r2SCAN predicts that V₆AuGa (space group C2/m) has a principal EFG component Vzz at the Ga site of 4.26 ×10²¹ V/m², a Ga-site field-gradient asymmetry parameter of 0.07, a Ga quadrupolar coupling constant CQ (absolute value) of 17.6 MHz and a highest NQR transition frequency for Ga of 8.82 MHz.
r2SCAN gives Mg4Pd2Sn3 (space group C2/m) a principal EFG component Vzz at the Pd site of -2.97 ×10²¹ V/m², a Pd-site field-gradient asymmetry parameter of 0.85, a Pd quadrupolar coupling constant CQ (absolute value) of 47.3 MHz and a highest NQR transition frequency for Pd of 12.8 MHz.